Simulation summary

Q: What does r2SCAN+rVV10 give for triclinic C44H26 in P-1?
A: The bulk-to-shear modulus ratio is 3.02, the longitudinal wave speed cL is 3.72 km s⁻¹, the transverse sound velocity is 1.78 km s⁻¹, the Debye-averaged speed of sound is 2.00 km s⁻¹, the T_Debye is 284 K and the minimal lattice thermal conductivity (k_min) is 0.92 W/(m·K).

Task: estimate the r2SCAN+rVV10 result for monoclinic ordered Rb0.5K1.5InCl3 in C2/m.
Answer: electron band mass 0.89 mₑ

Task: estimate the r2SCAN result for tetragonal Au2AgZn in P4/mmm.
Answer: ΔEf -0.16 eV per atom

Q: What does r2SCAN+rVV10 give for triclinic FeS6F2 in P-1?
A: The first-neighbor distance r(Fe–F) is 1.88 angstrom and the shortest S–S distance is 2.05 angstrom.

Task: estimate the r2SCAN+rVV10 result for the (110) surface of tetragonal Mg2GeSe4 in I-4.
Answer: surface energy per unit area 0.74 J m-2

Q: What does r2SCAN give for SrNbO3 in Cmcm?
A: The Sr 4d projected DOS at the Fermi level (states/eV per Sr atom) is 0.047, the Nb 4d projected DOS at the Fermi level (states/eV per Nb atom) is 0.81 and the O 2p projected DOS at the Fermi level (states/eV per O atom) is 0.053.

Q: What does r2SCAN give for the (010) surface of monoclinic PdAu2Sn4 in C2/m (10.4 Å thin film)?
A: The avg. NN distance rNN is 2.698 angstrom, the slab thickness d between the centres of the outermost atoms is 8.481 angstrom and the minimum atomic pair distance r_min is 2.657 angstrom.

Q: What does r2SCAN give for triclinic Ba3Al4O9 in P-1?
A: The highest polar longitudinal optical phonon frequency is 890 cm^-1.

Q: What does r2SCAN give for hexagonal La3AlVS7 in P63?
A: The La root mean square displacement (1D RMSD) at 0 K is 0.037 angstrom, the Al root mean square displacement (1D RMSD) at 0 K is 0.051 angstrom, the V root mean square displacement (1D RMSD) at 0 K is 0.044 angstrom and the S root mean square displacement (1D RMSD) at 0 K is 0.052 angstrom.

Q: What does r2SCAN give for orthorhombic Au4In3Sb in Pmm2?
A: The first-neighbor distance r(Au–Sb) is 2.78 angstrom and the first-neighbor distance r(Au–In) is 2.80 angstrom.

Task: estimate the r2SCAN with spin–orbit coupling result for n-type carriers in hexagonal NaSnP in P63mc (remark: The undoped crystal's own electrons and holes change the coefficient by 10 μV/K or more up to 10¹⁸ per cm³ at 900 K, and the second set's often at heavier doping and lower temperature too. Those values hang on the gap, and on giving electrons and holes the same relaxation time. r2SCAN usually makes a gap too narrow. HSE06 gives these bands a gap of 1.04 eV).
Answer: maximum PF/τ at 300 K 14 ×10¹⁰ W/(m K² s), maximum PF/τ at 600 K 40 ×10¹⁰ W/(m K² s) and maximum PF/τ at 900 K 67 ×10¹⁰ W/(m K² s)

Q: What does HSE06 give for tetragonal ordered ZnS0.25Se0.25Te0.5 in I-42m?
A: The calculated direct band gap is 2.016 eV and the median ħω of optical transitions is 5.949 eV.

Task: estimate the r2SCAN result for the (110) surface of A15 Nb3Ga (outermost layer a half-occupied layer of Ga, subsurface Nb).
Answer: work function φ 4.34 eV

Task: estimate the r2SCAN+rVV10 result for an InSe/PdSe2 heterobilayer.
Answer: areal binding energy 12.97 meV/Å^2, interlayer separation 3.312 angstrom and interface dipole (ID) -0.041 eV

Task: estimate the r2SCAN+rVV10 result for tetragonal Ba2InBi4 in I4/mmm.
Answer: shear modulus G 22.3 GPa, Young's modulus of elasticity 55.9 GPa, Poisson's ratio 0.25, volumetric mass density 7.99 g/cm3, hydrostatic bulk modulus 37.9 GPa and universal anisotropy index A^U 0.23

Task: estimate the r2SCAN result for Zr2FePd9 in P4/mmm.
Answer: d ln M/d ln V 0.14 and hydrostatic bulk modulus 184 GPa

Q: What does r2SCAN+rVV10 give for ZnMnTeSe in R3m?
A: The electron mass m* in the basal (ab) plane is 2.6 mₑ and the electron effective mass along [001] is 0.65 mₑ.

Task: estimate the r2SCAN+U result for monoclinic CaTiW(PO4)3 in Cc.
Answer: bulk-to-shear modulus ratio 3.13, longitudinal wave speed cL 7.10 km s⁻¹, transverse sound velocity 3.36 km s⁻¹, Debye-averaged speed of sound 3.78 km s⁻¹, T_Debye 475 K and minimal lattice thermal conductivity (k_min) 1.4 W/(m·K)

Q: What does r2SCAN+rVV10 give for the (010) surface of CdBeTe2 in Pmc21 (ending in Cd over Te)?
A: The outward relaxation of surface Cd atoms relative to the slab center is -0.60 angstrom.

Task: estimate the r2SCAN result for hexagonal NdPdAs in P63/mmc.
Answer: 4p orbital population per As atom (occupied states) 3.9 and occupied As 4p band center relative to the Fermi level -3.59 eV

Task: estimate the r2SCAN result for monoclinic Ca3Al3P in P21/m.
Answer: absorptive part of the interband relative permittivity at 0.5 eV 36, absorptive part of the interband relative permittivity at 0.75 eV 11, absorptive part of the interband relative permittivity at 1 eV 8.0, absorptive part of the interband relative permittivity at 1.25 eV 11, absorptive part of the interband relative permittivity at 1.5 eV 11 and absorptive part of the interband relative permittivity at 2 eV 21

Q: What does HSE06 with spin–orbit coupling give for n-type carriers in rhombohedral ordered Hg0.5Zn0.5Se0.5S0.5 in R3m?
A: The maximum PF/τ at 300 K is 1.3 ×10¹⁰ W/(m K² s), the maximum PF/τ at 600 K is 3.5 ×10¹⁰ W/(m K² s) and the maximum PF/τ at 900 K is 6.3 ×10¹⁰ W/(m K² s).

Task: estimate the r2SCAN result for rhombohedral Rh3InSnSe2 in R-3m.
Answer: absorptive part of the interband relative permittivity at 3 eV 13 and absorptive part of the interband relative permittivity at 5 eV 8.6

Task: estimate the r2SCAN result for tetragonal YbFe2Si2 in I4/mmm.
Answer: bulk modulus B0 104 GPa